Calculated properties

Mo3ReSe4Te4 (Pm), +1% uniaxial strain along [010] by rev-vdW-DF2 → volume 22.8 Å³/atom
ZrMo2O7 (C2/c) by r2SCAN+rVV10 → volume 11.9 Å³/atom
Cu3Cs3P2 (R-3m) by r2SCAN+rVV10 shifted to the HSE06 gap → calculated onset above band gap 0.21 eV, onset of direct absorption at 10 per μm 2.54 eV, direct absorption at 589 nm 1.4 per μm, efficiency of an ideal solar cell 0.5 μm thick by direct absorption 18.2 %
La2SrO4 (Fd-3m) by DFT-r2SCAN → mean phonon frequency (Sr) 130 cm-1, mean phonon frequency (La) 138 cm-1, mean phonon frequency (O) 318 cm-1
NbOI2 (C2) by r2SCAN+rVV10 shifted to the HSE06 gap → refractive index at long wavelengths 2.62, electronic permittivity 6.86, refractive index at 589 nm 3.00, birefringence at long wavelengths 0.387, birefringence at 589 nm 0.560, onset of direct absorption at 1 per μm 1.94 eV
LiInW2O8 (C2/c), at 300 K by DFT-r2SCAN → median speed (heat carriers along the best direction) 1.9 km/s, median lifetime (heat carriers along the best direction) 8.7 ps
Au4Cu (I4/mmm) by DFT-r2SCAN → plasma frequency 8.43 eV, rms Fermi velocity 12.7 ×10⁵ m/s, resistivity times mean free path 9.00 ×10⁻¹⁶ Ω m², lowest plasma frequency 8.43 eV, highest plasma frequency 8.45 eV, resistivity times mean free path along best axis 8.87 ×10⁻¹⁶ Ω m²
MgAgAsO4 (I-4) by DFT-r2SCAN (remark: signs depend on the cell's orientation) → piezoelectric strain coefficient (d14) -10.4 pC/N, piezoelectric strain coefficient (d15) -2.3 pC/N, piezoelectric strain coefficient (d31) 0.4 pC/N, piezoelectric strain coefficient (d36) -15.8 pC/N